Simulation summary

PbBi₂SnO₆ [#148], Sn_Pb[0], 40-atom supercell by HSE06 → computed widest gap near the Fermi level 2.010 eV, computed gap between filled and empty levels 2.010 eV
ZnTiO₃(0001) on a Ge₂Sb₂Te₅(0001) substrate by r2SCAN+rVV10 → work of separation 0.489 J/m², shortest distance across 2.86 Å, interface dipole 0.722 eV
KW2O2Br6 [Immm] by r2SCAN+U+rVV10 → nearest neighbours (W–O) 1.90 Å, nearest neighbours (W–Br) 2.52 Å, nearest neighbours (K–Br) 3.29 Å
TaVNbRu [#99], lattice parameters set to TaVMoRu values by MACE-MPA-0 (machine-learned potential) → lowest optical phonon at the zone centre (negative if imaginary) 140.4 cm⁻¹